DFT results

Within r²SCAN+rVV10, RaCl4 in C2/m is found to have a ΔE_f of -1.83 eV atom⁻¹. Within hybrid DFT (HSE06), MgTiO(BO3) in P21/c is found to have a theoretical smallest direct gap of 2.94 eV. ZnSc2S4 in Fd-3m (at a temperature of 300 K) was studied in DFT (r2SCAN), where its lattice heat conductivity equals 9.0 W m-1 K-1, its lattice thermal conductivity κ_pure of isotopically pure material equals 9.1 W m-1 K-1, its lattice contribution to the thermal conductivity with 100 nm grains equals 4.2 W m-1 K-1, its lattice component of thermal diffusivity equals 5.0 mm²/s, its isochoric heat capacity per unit volume equals 1.81 MJ/(m³ K) and its heat-capacity-weighted mean anharmonic linewidth relative to frequency (%) equals 1.5. Within DFT (r2SCAN), Sc2Pd2BiSb in Pm is found to have an E(VB) − E(VB−1) of 0.00 eV. lead caproate in P-1 was studied in r²SCAN+rVV10, where its effective mass of electrons equals 3.10 mₑ. a film of cubic PbS(100) on cubic AgBr(100), fit 2 was studied in r²SCAN+rVV10 with HSE06 band edges, where its valence band offset ΔE_v (positive if lower in the substrate) equals 0.777 eV and its conduction band offset ΔE_c (positive if lower in the substrate) equals -0.724 eV. C8H14N4NiO8 in C2/c was studied in r²SCAN+rVV10, where its net spin moment equals 0.06 μ_B/atom. CaLaTi2O6 in Pc was studied in r²SCAN+U, where its magnetic Curie temperature equals 15 K, its T_MF equals 21 K, its Curie–Weiss θ equals 21 K, its bandwidth of the spin-wave dispersion equals 20 meV, its quadratic spin-wave dispersion coefficient equals 46 meV Å² and its exchange stiffness constant A_ex equals 0.16 pJ/m. Within DFT (r2SCAN), SrMo6S8 in R-3 is found to have a Sr-site V_zz of -7.05 ×10²¹ V/m², a (V_xx − V_yy)/V_zz at the Sr site of 0.00, a Sr quadrupolar coupling constant C_Q (absolute value) of 52.0 MHz, a highest ν_NQR(Sr) of 8.67 MHz, a Mo-site V_zz of -2.53 ×10²¹ V/m² and a (V_xx − V_yy)/V_zz at the Mo site of 0.61. Within DFT (r2SCAN), Ga2AlSb3 in C222 is found to have a theoretical bandgap of 0.72 eV. Within hybrid DFT (HSE06), Zn4S2SeTe in P-4m2 is found to have a lattice parameter a of 4.022 Å and a lattice parameter c of 11.30 Å. NdRhGe in Pnma was studied in DFT (r2SCAN), where its bulk elastic modulus equals 105 GPa. Within DFT (r2SCAN), Ba2AgZn3Al4 in P-4m2 is found to have a plasma frequency ω_p of 4.59 eV, a Fermi velocity v_F (rms) of 6.14 ×10⁵ m/s, a product of electrical resistivity ρ and carrier mean free path λ of 15.0 ×10⁻¹⁶ Ω m², a lowest free-carrier plasma energy of 3.82 eV, a largest intraband plasma frequency of 4.92 eV and a ρλ along the most favorable axis of 12.8 ×10⁻¹⁶ Ω m². Within DFT (r2SCAN), Pt2AgZn6 in C2/m is found to have an optical absorption per unit volume of a small spherical particle in water between 400 and 700 nm of 20 μm²/μm³ and an optical absorption per unit volume of a small spherical particle in water between 700 and 1350 nm of 3.4 μm²/μm³. Holes in the valence band of BaSn2O2(OH)2 in P21/m was studied in HSE06 + spin-orbit coupling, where its Seebeck coefficient S at T = 600 K and doping concentration 1e+18 cm⁻³ equals 675 μV K⁻¹, its Seebeck coefficient S at T = 600 K and doping concentration 1e+19 cm⁻³ equals 477 μV K⁻¹, its Seebeck coefficient S at T = 600 K and doping concentration 1e+20 cm⁻³ equals 280 μV K⁻¹ and its Seebeck coefficient S at T = 600 K and doping concentration 1e+21 cm⁻³ equals 97 μV K⁻¹. Zr2NiAl3 in P63/mmc was studied in DFT (r2SCAN), where its net spin moment equals 0.28 μ_B/atom. La2Sc2Bi2P in I4/mmm was studied in r²SCAN+rVV10, where its number of 6s electrons per bismuth atom in filled states equals 1.6, its occupied Bi 6s band centre relative to E_F equals -11.23 eV, its number of 6p electrons per bismuth atom in filled states equals 3.8, its occupied Bi 6p band centre relative to E_F equals -2.79 eV, its number of 3p electrons per phosphorus atom in filled states equals 3.8 and its occupied P 3p band centre relative to E_F equals -3.83 eV. Sr2Cu2ZnO2S2 in I4/mmm was studied in DFT (r2SCAN), where its optical permittivity ε_opt equals 5.92, its ε_ion equals 12.8, its refraction index equals 2.43, its birefringence magnitude equals 0.082, its electronic zero-frequency reflectivity R(0) equals 0.174 and its electronic contribution to the polarizability equals 21.0 Å³ per formula unit. Within DFT (r2SCAN), Mo8Fe in I4/mmm is found to have a plasma frequency ω_p of 3.86 eV, a Fermi velocity v_F (rms) of 4.12 ×10⁵ m/s, a product of electrical resistivity ρ and carrier mean free path λ of 15.5 ×10⁻¹⁶ Ω m², a lowest free-carrier plasma energy of 3.58 eV, a largest intraband plasma frequency of 4.37 eV and a ρλ along the most favorable axis of 12.6 ×10⁻¹⁶ Ω m². Within PET-MAD-S 1.6 (machine-learned potential), In5P2AsSb2 in I-4m2 is found to have a frequency of the lowest Γ-point optical mode (negative values denote imaginary frequencies) of 36.39 cm-1. Within DFT (r2SCAN), VAg2 in C2/m is found to have a mean nearest-neighbour (NN) distance of silver for a coordination number of 12 of 2.874 Å. MgNi5 in Cmmm was studied in EAM (force field), where its polycrystalline shear modulus in the Voigt-Reuss-Hill approximation equals 30.68 GPa, its polycrystalline Young's modulus (Hill) equals 84.83 GPa, its Poisson's ratio (Hill) equals 0.382, its isotropic aggregate V_P equals 4.920 km s⁻¹, its aggregate shear-wave velocity V_S equals 2.147 km s⁻¹ and its Debye temperature (elastic) equals 305.4 K. Within r²SCAN + spin-orbit coupling, holes in the valence band of BaGaTaO5 in C2/c is found to have a Seebeck coefficient S at T = 300 K and doping concentration 1e+18 cm⁻³ of 708 μV K⁻¹, a Seebeck coefficient S at T = 300 K and doping concentration 1e+19 cm⁻³ of 510 μV K⁻¹, a Seebeck coefficient S at T = 300 K and doping concentration 1e+20 cm⁻³ of 313 μV K⁻¹ and a Seebeck coefficient S at T = 300 K and doping concentration 1e+21 cm⁻³ of 125 μV K⁻¹. Within r²SCAN+D3(BJ), a 2D sheet of Li2RuBr6 in P-31m (number of layers: 2) (remark: doubtful: the run may have ended in a false, metastable or unconverged electronic or spin state) is found to have a cleavage energy E_cl of 0.22 J m-2. Within DFT (r2SCAN), YMgAu4 in C2/m is found to have an average Y Bader charge of 1.82 e, an average Mg Bader charge of 1.64 e and an average Au Bader charge of -0.86 e. Within r²SCAN+rVV10, C6H24B2CrN2 in C2/c is found to have an effective mass of electrons of 9.50 mₑ. KNaMgTe2 in I-4m2 was studied in r²SCAN+rVV10, where its hole effective mass in the ab plane equals 1.7 mₑ and its hole effective mass along the c axis equals 0.38 mₑ. Fm-3m Au(111) on P3121 GaPO4(0001) was studied in r²SCAN+rVV10 with HSE06 band edges (remark: this method failed a lab check: a barrier's change between two metals on one substrate), where its electron injection barrier equals 3.21 eV and its hole injection barrier equals 3.50 eV. KGdTa2O7 in P4/mmm was studied in DFT (r2SCAN), where its E_hull equals 132 meV per atom, its cohesive energy equals 6.81 eV atom⁻¹, its crystallographic density D_x equals 6.84 g/cm³ and its ΔH_f (incl. SOC) equals -3.112 eV atom⁻¹. Ba2Au3ZnSn4 in P-4m2 was studied in DFT (r2SCAN), where its ε_2 at 0.5 eV excluding the intraband (Drude) term equals 53, its ε_2 at 0.75 eV excluding the intraband (Drude) term equals 25, its ε_2 at 1 eV excluding the intraband (Drude) term equals 19, its ε_2 at 1.25 eV excluding the intraband (Drude) term equals 18, its ε_2 at 1.5 eV excluding the intraband (Drude) term equals 16 and its ε_2 at 2 eV excluding the intraband (Drude) term equals 14. potassium yttrium borohydride in Cmcm was studied in hybrid DFT (HSE06), where its theoretical smallest direct gap equals 7.32 eV and its theoretical energy gap including spin-orbit interaction equals 7.31 eV. Tl2PaSb2Se6 in C2/m was studied in r²SCAN+rVV10, where its number of 6s electrons per thallium atom in filled states equals 1.9, its normalized first moment of the occupied Tl 6s projected density of states about the VBM equals -5.51 eV, its number of 6p electrons per thallium atom in filled states equals 1.0, its number of 6d electrons per protactinium atom in filled states equals 2.4, its number of 5f electrons per protactinium atom in filled states equals 1.8 and its normalized first moment of the occupied Pa 5f projected density of states about the VBM equals -0.94 eV.